DFT results

crystal & symmetry & functional & remark & result \\
\hline
GaFe$_6$Ti$_5$ & Cmmm & r2SCAN & - & shear modulus 114 GPa; Young's modulus 289 GPa \\
a-ZrO$_2$ covered by largely disordered TlV, with 7 interfacial O atoms per nm² & - & r2SCAN & a learned potential made the glass; this method failed its lab check & effective work function 4.318 eV \\